According to the relaxation of a second structure type (r2SCAN), half-Heusler ZrIrSb has a change in DFT band gap on transformation to the PbFCl-type structure of -1.67 eV and a change in volume ΔV/V0 upon adopting the PbFCl prototype structure of -7.7 %.